First-principles data

* Cu$_{2}$HgSe$_{4}$Si in I-42m, no. 121, electron transport: r2SCAN + spin-orbit coupling (remark: The undoped crystal's own electrons and holes change the coefficient by 10 μV/K or more up to 10¹⁸ per cm³ at 600 K and up to 10¹⁹ at 900 K, and the second set's often at heavier doping and lower temperature too. Those values hang on the gap, and on giving electrons and holes the same relaxation time. r2SCAN usually makes a gap too narrow. HSE06 gives these bands a gap of 0.88 eV) peak thermoelectric power factor per relaxation time at 300 K 4.1 ×10¹⁰ W/(m K² s), peak thermoelectric power factor per relaxation time at 600 K 14 ×10¹⁰ W/(m K² s), peak thermoelectric power factor per relaxation time at 900 K 26 ×10¹⁰ W/(m K² s)
* Ba$_{2}$Hf$_{3}$O$_{8}$ in C2/m, no. 12, free holes: r2SCAN + spin-orbit coupling peak thermoelectric power factor per relaxation time at 300 K 21 ×10¹⁰ W/(m K² s), peak thermoelectric power factor per relaxation time at 600 K 29 ×10¹⁰ W/(m K² s), peak thermoelectric power factor per relaxation time at 900 K 29 ×10¹⁰ W/(m K² s)
* Hg$_{2}$SSe in I-42d, no. 122, electron transport: r2SCAN + spin-orbit coupling (remark: The undoped crystal's own electrons and holes change the coefficient by 10 μV/K or more up to 10¹⁸ per cm³ at 300 K, up to 10¹⁹ at 600 K and up to 10¹⁹ at 900 K, and the second set's often at heavier doping and lower temperature too. Those values hang on the gap, and on giving electrons and holes the same relaxation time. r2SCAN can close a real gap. HSE06 gives these bands a gap of 0.01 eV) peak thermoelectric power factor per relaxation time at 300 K 0.79 ×10¹⁰ W/(m K² s), peak thermoelectric power factor per relaxation time at 600 K 2.4 ×10¹⁰ W/(m K² s), peak thermoelectric power factor per relaxation time at 900 K 4.9 ×10¹⁰ W/(m K² s)
* potassium manganate(VII) in Pnma, electrons in the conduction band: HSE06 + spin-orbit coupling (remark: The electrons are so heavy that they may hop rather than move in bands, which the calculation assumes) peak thermoelectric power factor per relaxation time at 300 K 14 ×10¹⁰ W/(m K² s), peak thermoelectric power factor per relaxation time at 600 K 16 ×10¹⁰ W/(m K² s), peak thermoelectric power factor per relaxation time at 900 K 14 ×10¹⁰ W/(m K² s)
* O$_{8}$Sr$_{2}$Ti$_{3}$ in C2/m, no. 12, electron transport: HSE06 + spin-orbit coupling peak thermoelectric power factor per relaxation time at 300 K 18 ×10¹⁰ W/(m K² s), peak thermoelectric power factor per relaxation time at 600 K 32 ×10¹⁰ W/(m K² s), peak thermoelectric power factor per relaxation time at 900 K 39 ×10¹⁰ W/(m K² s)
* Ag$_{2}$In$_{2}$Se$_{3}$Te in C2, no. 5, free holes: r2SCAN + spin-orbit coupling (remark: The undoped crystal's own electrons and holes change the coefficient by 10 μV/K or more up to 10¹⁸ per cm³ at 600 K and up to 10¹⁹ at 900 K, and the second set's often at heavier doping and lower temperature too. Those values, of which some even have their sign reversed, hang on the gap, and on giving electrons and holes the same relaxation time. r2SCAN usually makes a gap too narrow. HSE06 gives these bands a gap of 0.85 eV) max. power factor/τ (Seebeck magnitude ≥ 100 μV/K, T = 300 K) 6.1 ×10¹⁰ W/(m K² s)
* AgCr$_{2}$O$_{8}$Y in I-4, no. 82, electron transport: r2SCAN + spin-orbit coupling (remark: The undoped crystal's own electrons and holes change the coefficient by 10 μV/K or more up to 10¹⁸ per cm³ at 900 K, and the second set's often at heavier doping and lower temperature too. Those values hang on the gap, and on giving electrons and holes the same relaxation time. r2SCAN usually makes a gap too narrow. HSE06 gives these bands a gap of 2.37 eV) peak thermoelectric power factor per relaxation time at 300 K 7.3 ×10¹⁰ W/(m K² s), peak thermoelectric power factor per relaxation time at 600 K 15 ×10¹⁰ W/(m K² s), peak thermoelectric power factor per relaxation time at 900 K 21 ×10¹⁰ W/(m K² s)
* Mg$_{5}$SSe$_{4}$ in Immm, no. 71, free holes: HSE06 + spin-orbit coupling max. power factor/τ (Seebeck magnitude ≥ 100 μV/K, T = 600 K) 21 ×10¹⁰ W/(m K² s)
* AsBiS$_{3}$ in Pnma, no. 62, free holes: HSE06 + spin-orbit coupling peak thermoelectric power factor per relaxation time at 300 K 17 ×10¹⁰ W/(m K² s), peak thermoelectric power factor per relaxation time at 600 K 27 ×10¹⁰ W/(m K² s), peak thermoelectric power factor per relaxation time at 900 K 33 ×10¹⁰ W/(m K² s)
* Cu(NH3)2Br in No. 15, electrons: HSE06 + spin-orbit coupling peak thermoelectric power factor per relaxation time at 300 K 3.0 ×10¹⁰ W/(m K² s), peak thermoelectric power factor per relaxation time at 600 K 8.2 ×10¹⁰ W/(m K² s), peak thermoelectric power factor per relaxation time at 900 K 15 ×10¹⁰ W/(m K² s)
* AlAsGaSb in R3m, no. 160, free holes: r2SCAN + spin-orbit coupling (remark: The undoped crystal's own electrons and holes change the coefficient by 10 μV/K or more up to 10¹⁹ per cm³ at 300 K, up to 10¹⁹ at 600 K and up to 10²⁰ at 900 K, and the second set's often at heavier doping and lower temperature too. Those values, of which some even have their sign reversed, hang on the gap, and on giving electrons and holes the same relaxation time. r2SCAN usually makes a gap too narrow. HSE06 gives these bands a gap of 0.04 eV) peak thermoelectric power factor per relaxation time at 300 K 3.9 ×10¹⁰ W/(m K² s), peak thermoelectric power factor per relaxation time at 600 K 14 ×10¹⁰ W/(m K² s), peak thermoelectric power factor per relaxation time at 900 K 28 ×10¹⁰ W/(m K² s)
* Bi2ZnTiO6 in Cm, electrons: r2SCAN + spin-orbit coupling max. power factor/τ (Seebeck magnitude ≥ 100 μV/K, T = 300 K) 2.7 ×10¹⁰ W/(m K² s), max. power factor/τ (Seebeck magnitude ≥ 100 μV/K, T = 600 K) 7.2 ×10¹⁰ W/(m K² s)
* Al$_{2}$SeSi in I-42d, no. 122, electron transport: HSE06 + spin-orbit coupling max. power factor/τ (Seebeck magnitude ≥ 100 μV/K, T = 300 K) 6.4 ×10¹⁰ W/(m K² s)
* O$_{6}$RhSbSn in P4$_{2}$nm, no. 102, free holes: HSE06 + spin-orbit coupling (remark: The holes are so heavy that they may hop rather than move in bands, which the calculation assumes) peak thermoelectric power factor per relaxation time at 300 K 14 ×10¹⁰ W/(m K² s), peak thermoelectric power factor per relaxation time at 600 K 17 ×10¹⁰ W/(m K² s), peak thermoelectric power factor per relaxation time at 900 K 17 ×10¹⁰ W/(m K² s)
* O$_{6}$SrTeZr in P-31c, no. 163, electron transport: HSE06 + spin-orbit coupling max. power factor/τ (Seebeck magnitude ≥ 100 μV/K, T = 300 K) 6.7 ×10¹⁰ W/(m K² s)
* wurtzite AlSb, electron transport: HSE06 + spin-orbit coupling peak thermoelectric power factor per relaxation time at 300 K 50 ×10¹⁰ W/(m K² s), peak thermoelectric power factor per relaxation time at 600 K 110 ×10¹⁰ W/(m K² s), peak thermoelectric power factor per relaxation time at 900 K 170 ×10¹⁰ W/(m K² s)